Computed values

Within HSE06 with r2SCAN's spin-orbit shift, a MoTe2/HfSeS heterobilayer is found to have a computed energy gap of HfSeS of 1.41 eV and a computed energy gap of MoTe2 of 1.37 eV.
a MoTeS/ZrS2 heterobilayer was studied in HSE06 with r2SCAN's spin-orbit shift, where its computed energy gap of ZrS2 equals 1.981 eV and its computed energy gap of MoTeS equals 1.490 eV.
a MoSSe/Mo0.25W0.75Te2 heterobilayer was studied in HSE06 with r2SCAN's spin-orbit shift, where its computed energy gap of Mo0.25W0.75Te2 equals 1.22 eV and its computed energy gap of MoSSe equals 1.94 eV.
a CH/MoS2 heterobilayer was studied in HSE06 with r2SCAN's spin-orbit shift, where its computed energy gap of MoS2 equals 2.07 eV and its computed energy gap of CH equals 4.32 eV.
Within HSE06 with r2SCAN's spin-orbit shift, YOBr on MoSi2N4 is found to have a computed energy gap of MoSi2N4 of 2.40 eV and a computed energy gap of YOBr of 5.89 eV.
Within HSE06 with r2SCAN's spin-orbit shift, CaI2 on MoTe2 is found to have a computed energy gap of MoTe2 of 1.37 eV and a computed energy gap of CaI2 of 4.65 eV.
Within HSE06 with r2SCAN's spin-orbit shift, PtTe2 on PtS2 is found to have a computed energy gap of PtS2 of 2.62 eV and a computed energy gap of PtTe2 of 0.646 eV.
Within HSE06 with r2SCAN's spin-orbit shift, an In2Se3-oct/SnSe2 heterobilayer is found to have a computed energy gap of SnSe2 of 1.45 eV and a computed energy gap of In2Se3-oct of 1.50 eV.
an In2Se3-tet/MoS2 heterobilayer was studied in HSE06 with r2SCAN's spin-orbit shift, where its computed energy gap of MoS2 equals 2.07 eV and its computed energy gap of In2Se3-tet equals 1.50 eV.
Within HSE06 with r2SCAN's spin-orbit shift, a PbBi2Te4/HfNBr heterobilayer is found to have a computed energy gap of HfNBr of 2.97 eV.
a SnS/PtTeS heterobilayer was studied in HSE06 with r2SCAN's spin-orbit shift (remark: unreliable, as it has next to no gap), where its computed energy gap of PtTeS equals 1.230 eV and its computed energy gap of SnS equals 2.126 eV.
a TeO2/In2Se3-oct heterobilayer was studied in HSE06 with r2SCAN's spin-orbit shift, where its computed energy gap of In2Se3-oct equals 1.50 eV and its computed energy gap of TeO2 equals 3.67 eV.
Within HSE06 with r2SCAN's spin-orbit shift, a SnSb2Te4/SnS heterobilayer is found to have a computed energy gap of SnS of 2.13 eV and a computed energy gap of SnSb2Te4 of 0.585 eV.
Within HSE06 with r2SCAN's spin-orbit shift, a SiH/WS2 heterobilayer is found to have a computed energy gap of WS2 of 2.044 eV and a computed energy gap of SiH of 2.907 eV.